formula; symmetry; case; functional; remark; result
As1 Bi1 Cu2 O6; Pnma, orthorhombic; at T = 300 K; r2SCAN; -; "median phonon mean free path for heat conduction 14 nm; median velocity of the phonons responsible for heat conduction 1.9 km s⁻¹; median phonon scattering time for heat-carrying modes 8.2 ps"
LiNi2P2; I4/mmm; -; r2SCAN; without LO-TO splitting; ω_max(Γ) 486 1/cm
Bi1 Sb3 Se6; P21/m, monoclinic; at T = 300 K; r²SCAN+rVV10; -; "cubic force at classical thermal amplitudes (% of harmonic) 20; four-phonon percentage of the total scattering rate of heat-carrying phonons 11; 100 × κC/(κP + κC) 41"
Al5 Ru3; C2/m, monoclinic; -; r2SCAN; -; density of electronic states g(E) within roughly 0.2 eV on either side of the Fermi level 0.408 states/eV per atom
Si4 Ti3 Zr1; Pm, monoclinic; -; r2SCAN; -; "shear elastic modulus 101 GPa; Young's modulus 249 GPa; Poisson's ratio 0.23; ρ 4.64 g/cm³; bulk modulus 151 GPa; AU 0.34"
rock-salt titanium(III) nitride; Fm-3m, cubic; under +2.4% shear between [001] and [110]; LDA; -; "density of electronic states g(E) within roughly 0.2 eV on either side of the Fermi level 0.414 states/eV per atom; average electron speed at the Fermi level 7.088 10⁵ m/s"
B2 Mg5 O10 Sn1; P2/m, monoclinic; -; r2SCAN; -; V/N 9.9 Å³ per atom
O5 Si2 Sr1; Cmce, orthorhombic; -; r2SCAN; -; "electric field gradient Vzz at Sr 2.60 ×10²¹ V/m²; electric field gradient asymmetry η at the strontium nucleus 0.51; abs(CQ) for Sr 19.2 MHz; highest NQR transition frequency for Sr 3.13 MHz"